Computed values

Ba2NiAl in #160 by HSE06 -> conventional cell volume (hexagonal axes, 12 atoms) 450.3 Å³